{"formula": "infinite-layer SrCuO2", "xc": "r²SCAN+D3(BJ)", "N(E) within ~0.4 eV of EF [states/eV per atom]": 0.178}